{"formula": "HgCd2BeTe4", "sg": "P2_1, no. 4", "xc": "r²SCAN+rVV10", "cell volume (Z = 2) [Å³]": 496.2, "volume per atom [Å³]": 31.01}
{"formula": "L12 MnPt3", "xc": "DFT (r2SCAN)", "cell volume V (4 atoms) [Å³]": 59.74, "volume per atom [Å³]": 14.94}
{"formula": "Be3Cu5S6Se2", "sg": "P3m1", "xc": "DFT (PBEsol)", "unit-cell volume [Å³]": 263.1, "number of formula units Z": 1}
{"formula": "As4Te5", "sg": "P2_1/m, no. 11", "xc": "HSE06+D3", "unit-cell volume [Å³]": 601.0, "number of formula units Z": 2}
{"formula": "ScZrRu2", "sg": "Fm-3m, no. 225", "xc": "DFT (r2SCAN)", "cell volume V (Z = 4) [Å³]": 268.7}
{"formula": "CaNiPb", "sg": "P4/nmm, no. 129", "xc": "DFT (PBEsol)", "volume of the unit cell (Z = 2) [Å³]": 136.1}
{"formula": "Mo3AsP2", "sg": "P-6m2, no. 187", "xc": "DFT (LDA)", "volume of the unit cell [Å³]": 86.57, "number of atoms in the cell": 6}
{"formula": "CuBiS2", "sg": "I-42d, no. 122", "xc": "HSE12s", "unit-cell volume [Å³]": 396.6, "number of atoms in the cell": 16}
{"formula": "Co4Al5Si3", "sg": "P-43m, no. 215", "xc": "DFT (LDA)", "volume of the conventional unit cell (Z = 1) [Å³]": 161.8}
{"formula": "indium arsenide", "sg": "P6_3/mmc, no. 194", "xc": "DFT (LDA)", "volume of the unit cell [Å³]": 89.97, "number of atoms in the cell": 4}
{"formula": "CoNiSi4", "sg": "R-3m", "xc": "DFT (PBEsol)", "conventional cell volume (hexagonal axes, Z = 3) [Å³]": 227.4}
{"formula": "InGaPAs", "sg": "R3m, no. 160", "xc": "PET-MAD-S 1.6 (machine-learned potential)", "volume of the unit cell (hexagonal axes) [Å³]": 291.6, "number of formula units Z": 3, "volume per atom [Å³]": 24.30}
{"formula": "potassium germanium chloride", "sg": "R-3, no. 148", "xc": "r²SCAN+rVV10", "volume of the conventional unit cell (hexagonal axes, 30 atoms) [Å³]": 896.4}
{"formula": "ScIrCoGa", "sg": "F-43m, no. 216", "xc": "DFT (r2SCAN)", "unit-cell volume [Å³]": 225.9, "number of formula units Z": 4}
{"formula": "CuAu-ordered AlGaN2", "sg": "P-4m2, no. 115", "xc": "DFT (PBEsol)", "unit cell volume [Å³]": 43.72, "number of formula units Z": 1}
{"formula": "Na2GeS3", "sg": "P21/c", "xc": "DFT (r2SCAN)", "volume of the conventional unit cell [Å³]": 563.0, "number of atoms in the cell": 24, "volume per atom [Å³]": 23.46}
{"formula": "Pb2Sn2SeSTe2", "sg": "P2/m, no. 10", "xc": "PET-OMat-S (machine-learned potential)", "cell volume [Å³]": 246.0, "number of formula units Z": 1, "volume per atom [Å³]": 30.75}
{"formula": "SrAs2Se3S", "sg": "P1, no. 1", "xc": "hybrid DFT (HSE06)", "unit-cell volume (7 atoms) [Å³]": 204.4}
{"formula": "CdAg3", "sg": "Pm-3m, no. 221", "xc": "DFT (PBEsol)", "cell volume V (4 atoms) [Å³]": 69.43, "volume per atom [Å³]": 17.36}
{"formula": "MoRhCu", "sg": "Imm2", "xc": "HSEsol", "volume of the conventional unit cell [Å³]": 78.95, "number of atoms in the cell": 6}
{"formula": "SrPbTi2O6", "sg": "P4/mmm, no. 123", "xc": "rSCAN", "unit-cell volume [Å³]": 120.1, "number of atoms in the cell": 10}
{"formula": "Ca2Sc3Se6", "sg": "C2/m, no. 12", "xc": "r²SCAN+D3(BJ)-ATM", "cell volume V [Å³]": 527.9, "number of formula units Z": 2}
{"formula": "wurtzite SiGe", "sg": "P63mc", "xc": "Tersoff (force field)", "cell volume (4 atoms) [Å³]": 85.09}
{"formula": "BeZnGe2As4", "sg": "I-42m, no. 121", "xc": "DFT (r2SCAN)", "unit cell volume (Z = 2) [Å³]": 336.9}